With BEEF-vdW, we obtain for Rh3AsP (I212121) (+1.6% biaxial strain in the (100) plane) a density of states within about 0.2 eV of the Fermi level of 0.533 states/eV per atom, an energy relative to the unstrained cell of 6.309 meV/atom and a mean in-plane stress, positive in tension of 4.325 GPa.

Calculations on Bi2Ni (C2/m) (at 1.5 GPa) with HSEsol yield a density of states within about 0.2 eV of the Fermi level of 0.352 states/eV per atom.